First-principles data

## ZrNi2Te (Fm-3m)
PBE results
unit cell volume (Z = 4): 262.2 Å³